Simulation summary

We ran PET-OMAD-S (machine-learned potential) on Ga2BP3 (Cmc21) (+1.5% uniaxial strain along [010], other dimensions held) and found that its energy relative to the unstrained cell is 2.316 meV/atom and its uniaxial stress, positive in tension is 2.907 GPa. We ran PBEsol on TaP (No. 109) (ε_[001] = +1%, uniaxial) and found that its energy relative to the unstrained cell is 1.133 meV/atom and its uniaxial stress, positive in tension is 2.147 GPa. We ran r2SCAN on Hf2ZrVMn2Si4 (Cm) (+1.6% uniaxial strain along [010]) and found that its energy relative to the unstrained cell is 2.212 meV/atom and its uniaxial stress, positive in tension is 2.819 GPa. We ran PET-OMAD-S+D3(BJ) (machine-learned potential) on α-PbO$_{2}$ (No. 60) (under uniaxial strain of +1% in the [100] direction, other dimensions fixed) and found that its energy relative to the unstrained cell is 0.832 meV/atom and its uniaxial stress, positive in tension is 1.963 GPa.